First-principles data

PBEsol gives Sn2HfNbO6 [#225] a unit-cell volume of 535.3 Å³ and a number of formula units Z of 4. B1WC predicts that PtPbH6 [#166] has a unit-cell volume (hexagonal axes, 24 atoms) of 233.2 Å³. r2SCAN predicts that CsRbPd [#62] has a unit-cell volume of 500.4 Å³ and a number of atoms in the cell of 12. PBEsol predicts that Ba2TiSnO6 [#225] has a unit-cell volume (40 atoms) of 532.3 Å³. PBE predicts that Cr6Co6B [#227] has a unit-cell volume (104 atoms) of 1119 Å³. TM gives gamma-germanium nitride [#227] a unit-cell volume of 559.1 Å³ and a number of formula units Z of 8. PET-MAD-S 1.6 (machine-learned potential) gives Cs2NaIrF6 [#225] a unit-cell volume of 669.4 Å³ and a number of atoms in the cell of 40. PBE gives Mg2NBr [#33] a unit-cell volume (Z = 4) of 316.6 Å³. r2SCAN predicts that CaYNb2O7 [#74] has a unit-cell volume (Z = 4) of 556.2 Å³. r2SCAN gives RbHgF3 [#11] a unit-cell volume (Z = 10) of 1256 Å³ and a volume per atom of 25.13 Å³. PBEsol gives HfTa [#221] a unit-cell volume (Z = 1) of 38.53 Å³. PBEsol predicts that Ti3MoCo2 [Cmmm] has a unit-cell volume of 323.6 Å³, a number of formula units Z of 4 and a volume per atom of 13.48 Å³.